First-principles data

At the r2SCAN level, AlFeRu₂ (space group P4/mmm) shows a largest local moment of 3.13 Bohr magnetons, a spontaneous magnetization of 0.00 T, an absolute spin polarisation at the Fermi level of 0.00 % and an energetic preference for ferromagnetism over the lowest-lying alternative ordering of -28 meV per magnetic atom.

According to r2SCAN+rVV10 shifted to the HSE06 gap, C11H12ClN (space group P21) has a n(0) of 1.83, an optical permittivity ε_opt of 3.34, an optical constant n at 589 nm of 1.89, a double refraction at long wavelengths of 0.276, a birefringence Δn at 589 nm of 0.328 and a reciprocal dispersive power of 16.

At the r2SCAN+rVV10 level, CdPbCsCl₅ (space group C2/c) shows a principal component of the electric field gradient at the cadmium site of -4.50 ×10²¹ V/m² and an EFG asymmetry parameter η at the Cd site of 0.80.

At the r2SCAN + spin-orbit coupling level, In₂Cu₂TeS₃ (space group C2) (remark: The undoped crystal's own electrons and holes change the coefficient by 10 μV/K or more up to 10¹⁹ per cm³ at 600 K and up to 10²⁰ at 900 K, and the second set's often at heavier doping and lower temperature too. Those values, of which some even have their sign reversed, hang on the gap, and on giving electrons and holes the same relaxation time. r2SCAN usually makes a gap too narrow. HSE06 gives these bands a gap of 1.01 eV) shows an intrinsic thermopower along the most conductive direction at 300 K of -442 uV/K, an intrinsic thermopower along the most conductive direction at 600 K of -203 uV/K, an intrinsic thermopower along the most conductive direction at 900 K of -134 uV/K, an undoped Seebeck coefficient along the second-best conducting direction at 300 K of -412 uV/K, an undoped Seebeck coefficient along the second-best conducting direction at 600 K of -196 uV/K and an undoped Seebeck coefficient along the second-best conducting direction at 900 K of -132 uV/K.